Calculated properties

Compound & Space group & Method & Result & measured \\
\hline
triclinic Mn$_{3}$FeSn$_{2}$(PO$_{4}$)$_{6}$ & P1 & r²SCAN+U & m$_{h}$* at 21° from [1$\bar{1}$$\bar{1}$] 2.0 m₀; m$_{h}$* at 20° from [11$\bar{1}$] 4.4 m₀; m$_{h}$* at 4° from [101] 7.9 m₀ & - \\
oP32-Ge & - & r2SCAN & m$_{h}$* along c 0.12 m₀; effective hole mass parallel to b 0.67 m₀; hole eff. mass (a direction) 6.3 m₀ & Ge (Fd-3m): hole mass 0.3 m_e (density-of-states), hole mass 0.28 m_e (298 K) \\
BaCo(SO4)2 & P-1 & r²SCAN+U & effective hole mass along a direction 4 degrees from the crystallographic b axis 19 m₀ & - \\
monoclinic Ca$_{5}$CrN$_{5}$ (calcium chromium nitride) & C2/m & r2SCAN & effective hole mass parallel to b 1.3 m₀; hole effective mass m$_{h}$* at 2° from [100] 1.6 m₀; m$_{h}$ at 2° to the (001) plane normal 2.9 m₀ & - \\
C12H13N3S & P-1 & r²SCAN+rVV10 & m$_{h}$* at 3° from [011] 6.0 m₀; effective mass of holes at 8° to the bc-plane normal 35 m₀ & - \\
triclinic C$_{12}$H$_{12}$O$_{7}$ & P$\bar{1}$ & r²SCAN+rVV10 & hole effective mass m$_{h}$* at 2° from [100] 4.3 m₀; hole effective mass at 2° from the normal to the ac plane 7.9 m₀ & - \\
triclinic SrCeAg$_{2}$Br$_{8}$ (strontium cerium silver bromide) & P$\bar{1}$ & r²SCAN+rVV10 & m$_{h}$ at 18° to the (001) plane normal 1.5 m₀; m$_{h}$* at 15° from [110] 2.8 m₀; m$_{h}$* at 17° from [1$\bar{1}$0] 12 m₀ & - \\
rhombohedral LuAg$_{3}$Cl$_{6}$ (lutetium silver chloride) & R$\bar{3}$ & r²SCAN+rVV10 & hole eff. mass (ab plane) 2.2 m₀; m$_{h}$* along c 4.7 m₀ & - \\
CsCaVO4 & P21/m & r2SCAN & effective hole mass parallel to b 12 m₀; hole effective mass m$_{h}$* at 8° from [100] 16 m₀; m$_{h}$ at 8° to the (001) plane normal 25 m₀ & - \\
monoclinic Sn$_{2}$OF$_{2}$ & C2/m & r²SCAN+rVV10 & m$_{h}$* along c 0.68 m₀; effective hole mass parallel to b 1.2 m₀; hole effective mass along a* 3.4 m₀ & - \\
monoclinic aluminium trichloride & No. 12 & r²SCAN+rVV10 & m$_{h}$* at 3° from [101] 1.2 m₀; effective hole mass parallel to b 2.4 m₀; m*$_{h}$ (∥ [10$\bar{1}$]) 3.5 m₀ & - \\
monoclinic O14P5Sm & P21/c & r2SCAN & hole eff. mass (5° from c) 20 m₀; effective hole mass parallel to b 21 m₀ & - \\
tetragonal Sr$_{2}$NiTeO$_{6}$ & I4/m & r²SCAN+U & hole eff. mass (ab plane) 1.5 m₀; m$_{h}$* along c 4.2 m₀ & - \\
orthorhombic Ag$_{5}$CrBr$_{8}$ (silver chromium bromide) & Cmmm & r²SCAN+U+rVV10 & effective hole mass parallel to b 0.49 m₀; hole eff. mass (a direction) 0.99 m₀; m$_{h}$* along c 1.2 m₀ & - \\
KBa2MnCl8 & P-1 & r²SCAN+U+rVV10 & m$_{h}$* at 16° from [1$\bar{1}$0] 2.0 m₀; m$_{h}$ at 7° to the (001) plane normal 4.3 m₀; hole effective mass m$_{h}$* at 23° from [100] 6.1 m₀ & - \\
orthorhombic ordered Cs$_{0.8}$Rb$_{0.2}$I & Immm & r²SCAN+rVV10 & hole eff. mass (a direction) 2.9 m₀; effective hole mass parallel to b 2.9 m₀; m$_{h}$* along c 3.3 m₀ & - \\
triclinic PuVO$_{3}$ (plutonium vanadium oxide) & P$\bar{1}$ & r²SCAN+U & m$_{h}$* at 18° from [110] 26 m₀ & - \\
rhombohedral Ca$_{4}$MgTe$_{5}$ (calcium magnesium telluride) & R$\bar{3}$m & r²SCAN+rVV10 & hole eff. mass (ab plane) 0.77 m₀; m$_{h}$* along c 0.48 m₀ & - \\
rhombohedral RbICl$_{2}$ & R$\bar{3}$m & r²SCAN+rVV10 & hole eff. mass (ab plane) 2.0 m₀; m$_{h}$* along c 0.82 m₀ & - \\
stannite Cu2MnSnS4 & I-42m & r2SCAN & hole eff. mass (ab plane) 1.4 m₀; m$_{h}$* along c 1.2 m₀ & - \\
orthorhombic K$_{2}$CaCuBr$_{5}$ (potassium calcium copper bromide) & Cmc2$_{1}$ & r²SCAN+rVV10 & hole eff. mass (a direction) 1.2 m₀; m$_{h}$* along c 3.2 m₀ & - \\
orthorhombic Cs$_{2}$PbBr$_{3}$Cl & Immm & r²SCAN+rVV10 & effective hole mass parallel to b 0.19 m₀; hole eff. mass (a direction) 0.28 m₀ & - \\
orthorhombic Li$_{5}$MnN$_{4}$ (lithium manganese nitride) & Pmmn & r2SCAN & hole eff. mass (a direction) 1.1 m₀; effective hole mass parallel to b 1.3 m₀; m$_{h}$* along c 2.6 m₀ & - \\
tetragonal KScS$_{4}$ (potassium scandium sulfide) & P4/nbm & r2SCAN & hole eff. mass (ab plane) 0.30 m₀ & - \\